Computed values

## RbKAgAs [P2₁/m, #11]
HSE results
cell volume (Z = 2): 256.9 Å³

## AgSiAs [R3m]
GGA-PBEsol results
unit-cell volume (hexagonal axes): 203.0 Å³
number of atoms in the cell: 9